Simulation summary

## Mg2Cd4SeS3Te2 (#1)
DFT-PBEsol results
average distance from Se to its 4 nearest neighbors: 2.618 angstrom